Computed values

formula & space group & theory & remark & result \\
\hline
monoclinic C20H8N2S4 & P21 & r2SCAN+rVV10 & - & unit-cell volume 794.2 Å³; number of formula units Z 2 \\
monoclinic RbNaCoMnSe3 & C2/m & DFT (r2SCAN) & - & unit cell volume 836.6 Å³; number of formula units Z 4; volume per atom 29.88 Å³ \\
SrPbFe2O5 & P4/mmm & DFT (r2SCAN) & - & cell volume V 118.4 Å³; number of formula units Z 1 \\
monoclinic V3Ru2 & C2/m & DFT (PBEsol) & - & cell volume (10 atoms) 130.1 Å³; volume per atom 13.01 Å³ \\
VPO3 & R3m & CHGNet 0.3.0 (machine-learned potential) & not the ground state; doubtful: it relaxed to a cell whose proportions differ from the given one's by over 8% & cell volume V (hexagonal axes) 210.8 Å³; number of atoms in the cell 15 \\
Ni & Im-3m & DFT (PBEsol) & - & volume of the unit cell 21.19 Å³; number of atoms in the cell 2 \\
tetragonal Zr2WGe2 & P4/mbm & r2SCAN+SOC & - & volume of the unit cell 177.7 Å³; number of formula units Z 2 \\
trigonal PtNi2Si6 & P-3m1 & SevenNet-0 (machine-learned potential) & - & conventional cell volume (9 atoms) 127.7 Å³ \\
RaSr2 & P63/mmc & DFT (r2SCAN) & - & unit-cell volume 791.3 Å³; number of formula units Z 4 \\
tetragonal PdAg4Zn5 & P4/mmm & DFT (r2SCAN) & - & unit-cell volume (10 atoms) 151.8 Å³; volume per atom 15.18 Å³ \\
PdPt3S8 & R-3m & r2SCAN+rVV10 & - & conventional cell volume (hexagonal axes, 36 atoms) 711.7 Å³; volume per atom 19.77 Å³ \\
monoclinic MnZr3N5 & C2/m & DFT (r2SCAN) & - & unit cell volume 1672 Å³; number of atoms in the cell 144 \\
cubic CaRh4Bi12 & Im-3 & DFT (r2SCAN) & - & unit cell volume (34 atoms) 932.3 Å³ \\
orthorhombic CsSi13P3 & Pmmn & r2SCAN+rVV10 & - & cell volume V (Z = 2) 741.5 Å³ \\
rhombohedral Li3CuNi3O8 & R-3m & DFT (PBE) & - & volume of the conventional unit cell (hexagonal axes) 414.5 Å³; number of formula units Z 3; volume per atom 9.211 Å³ \\
TaV2N3 & P31m & DFT (PBEsol) & - & volume of the unit cell (Z = 2) 134.3 Å³ \\
orthorhombic CrNbO4 & Imm2 & DFT (PBEsol) & - & volume of the conventional unit cell 207.8 Å³; number of atoms in the cell 12 \\
rhombohedral V6CSb & R-3 & hybrid DFT (HSE06) & - & unit cell volume (hexagonal axes, Z = 3) 311.2 Å³ \\
orthorhombic Cd3Zn5 & Pmm2 & PET-MAD-S 1.6 (machine-learned potential) & - & cell volume 137.1 Å³; number of formula units Z 1 \\
orthorhombic Sc4CSe3 & Cmmm & DFT (PBEsol) & - & volume of the conventional unit cell (Z = 2) 285.4 Å³ \\
AuBiAs & P213 & r2SCAN+rVV10 & - & unit cell volume (12 atoms) 284.3 Å³ \\
orthorhombic Ti2V2Si3Hf & Pmmm & DFT (PBE) & - & unit cell volume 119.6 Å³; number of formula units Z 1 \\
monoclinic Sr2CrMoO6 & C2/m & r2SCAN+U & - & unit-cell volume 241.2 Å³; number of atoms in the cell 20 \\
hexagonal ordered Sr3Al0.5In0.5N3 & P-6 & PET-OMat-S+D3(BJ) (machine-learned potential) & - & unit cell volume 275.1 Å³; number of atoms in the cell 14 \\
rhombohedral InGa2Te2 & R3m & PET-OMat-S (machine-learned potential) & - & conventional cell volume (hexagonal axes, Z = 3) 418.7 Å³; volume per atom 27.91 Å³ \\
CdHgS2 & Ima2 & Stillinger-Weber (force field) & - & unit cell volume 799.5 Å³; number of formula units Z 8 \\
monoclinic C9H8MgN2O6 & Cc & r2SCAN+rVV10 & - & cell volume 980.7 Å³; number of formula units Z 4; volume per atom 9.430 Å³ \\
Mn3GeN & Pm-3m & DFT (r2SCAN) & - & conventional cell volume (Z = 1) 64.15 Å³ \\
cubic PbF2 & - & DFT (PBEsol) & - & volume of the conventional unit cell (12 atoms) 204.6 Å³ \\
tetragonal Ni2FeSe4 & I-42m & DFT (r2SCAN) & - & conventional cell volume 309.1 Å³; number of atoms in the cell 14 \\
RbBaNi4As4 & P4/mmm & DFT (PBE) & - & conventional cell volume 211.9 Å³; number of atoms in the cell 10 \\
monoclinic ordered ZrTa0.5Nb0.5Se2Te2 & C2/m & rVV10 & - & conventional cell volume 644.5 Å³; number of atoms in the cell 24 \\